Calculated properties

r²SCAN predicts that a neutral monovacancy (V_B) in α-B (R3̄m) (B-rich environment, lattice site 18h, frac. coords 0.14 0.86 0.14) has an unrelaxed formation energy E_f of 4.06 eV.

r²SCAN predicts that the cobalt vanadium selenide Co₃VSe₄ (R3m) has a magnetic moment of 0.0 μB per atom.

r2SCAN on a learned potential's paths predicts that Geᵢ diffusion in yttrium iron germanide YFeGe₂ (P2₁/m) (path: the easiest) has an Em of 0.16 eV.

r2SCAN+rVV10 gives NaCl-type NaI(100) on a cubic Si(111) substrate a shortest distance across the interface of 2.78 Å.

HSE06 gives Ba₂OBr₂ (Ibam) a theoretical Eg^dir of 4.68 eV.

r2SCAN+rVV10 gives AgCdGaTe3 (Cm) (at 300 K) a median mean free path of heat carriers of 53 nm, a median phonon group velocity (heat-carrying modes) of 1.6 km s⁻¹ and a κ-weighted median phonon relaxation time of 24 ps.

r²SCAN predicts that DyCo(CN)₆ (P6₃/mmc) has a bulk modulus B of 57 GPa.

r²SCAN gives the barium gallium niobium oxide Ba₂GaNbO₆ (Fm3̄m) a ratio of bulk to shear moduli (K/G) of 1.84, a longitudinal wave speed cL of 6.58 km s⁻¹, a transverse sound velocity of 3.70 km s⁻¹, a Debye velocity of 4.11 km s⁻¹, a Debye temperature (ΘD) of 519 K and a lower limit of lattice thermal conductivity of 1.4 W m-1 K-1.

r2SCAN+U predicts that the magnesium cobalt gallium oxide MgCoGaO₄ (P4₁22) has an E_f of -2.1 eV per atom.

r²SCAN gives the lithium manganese titanium selenide Li₂MnTiSe₄ (P2/m) an E_f of -1.2 eV per atom.

r²SCAN gives the barium silver silicide BaAg₃Si₂ (C2/m) a (ρλ)_max (worst transport axis) of 25.9 ×10⁻¹⁶ Ω m².

r²SCAN gives BaCa3Si10O6N12 (P1) a barium electric field gradient (Vzz) of 7.73 ×10²¹ V/m², an asymmetry parameter of the electric field gradient at Ba of 0.20, a magnitude of CQ(Ba) of 44.1 MHz and a highest Ba NQR frequency of 22.2 MHz.

r2SCAN+U predicts that MnV2TeO7 (P-1) (at 300 K) has a cubic force at classical thermal amplitudes (% of harmonic) of 15, a four-phonon scattering as a percentage of all scattering of heat-carrying phonons of 5 and a 100 × κC/(κP + κC) of 7.

r2SCAN with spin–orbit coupling predicts that holes in Cu₂ZrTe₂Se (C2/m) (remark: The undoped crystal's own electrons and holes change the coefficient by 10 μV/K or more up to 10¹⁸ per cm³ at 300 K, up to 10¹⁹ at 600 K and up to 10²⁰ at 900 K, and the second set's often at heavier doping and lower temperature too. Those values hang on the gap, and on giving electrons and holes the same relaxation time. r2SCAN usually makes a gap too narrow. HSE06 gives these bands a gap of 0.60 eV) has a maximum power factor per unit relaxation time (PF/τ) for Seebeck magnitudes ≥ 100 μV/K at 600 K of 10 ×10¹⁰ W/(m K² s) and a maximum power factor per unit relaxation time (PF/τ) for Seebeck magnitudes ≥ 100 μV/K at 900 K of 18 ×10¹⁰ W/(m K² s).

r2SCAN+rVV10 predicts that the potassium bismuth uranium sulfide K₃Bi₃US₈ (R3̄m) has a mean atoms-in-molecules (AIM) basin volume for K of 21.6 Å³, a mean atoms-in-molecules (AIM) basin volume for Bi of 22.1 Å³, a mean atoms-in-molecules (AIM) basin volume for U of 19.7 Å³ and a mean atoms-in-molecules (AIM) basin volume for S of 33.0 Å³.

r²SCAN predicts that the palladium tin germanide Pd₇SnGe₂ (I4/mmm) has an occupation n_4s per Ge atom of 1.4, an occupied Ge 4s band center relative to the Fermi level of -9.61 eV, an occupation n_4p per Ge atom of 2.7 and an occupied Ge 4p band center relative to the Fermi level of -4.31 eV.

r²SCAN predicts that ZrInSn (Cmcm) has a Fermi velocity (RMS average) of 5.98 10⁵ m/s, an a-axis plasma energy ħω_p of 4.40 eV, an unscreened plasma frequency along b of 3.89 eV and an unscreened plasma frequency along c of 4.66 eV.

r2SCAN+rVV10 predicts that the 193Ir Mössbauer parameters of rubidium copper iridium bromide RbCuIrBr₆ (C2) has an isomer shift at Ir nuclei with respect to a metallic Ir absorber of -1.80 mm/s.

r²SCAN gives the tantalum iridium arsenide Ta₄Ir₅As₅ (I4̄) an electron band mass of 0.31 m₀.

r2SCAN+rVV10 gives the cesium tin iodide CsSnI₃ (Pnma) an energy above the convex hull of 15 meV per atom, an E_coh of 2.78 eV per atom, a ρ of 4.61 g cm⁻³ and a formation energy E_f calculated with spin–orbit coupling (SOC) of -1.038 eV per atom.

PBEsol+DMFT predicts that intermetallic Ni₂AuIn (Fm3̄m) has a largest local d moment surviving at long times in the paramagnet of 0.097 μ_B, a largest instantaneous d-shell moment m_inst of 0.966 μ_B and a quasi-particle mass in units of the bare band mass of 1.504.

r²SCAN gives Cu₅Te₂S₂ (C2/m) an imaginary part of the interband dielectric function at 3 eV of 4.0 and an imaginary part of the interband dielectric function at 5 eV of 9.6.

r²SCAN predicts that intermetallic ZrFeIr (Imma) has a mean atoms-in-molecules (AIM) basin volume for Zr of 13.7 Å³, a mean atoms-in-molecules (AIM) basin volume for Fe of 12.6 Å³ and a mean atoms-in-molecules (AIM) basin volume for Ir of 21.4 Å³.

r2SCAN+rVV10 predicts that Sn₅(BF₄)F₉ (P2₁/c) has an energy above the convex hull of 0.0 meV per atom, an E_coh of 4.45 eV per atom, a ρ of 4.63 g cm⁻³ and a formation energy E_f calculated with spin–orbit coupling (SOC) of -2.589 eV per atom.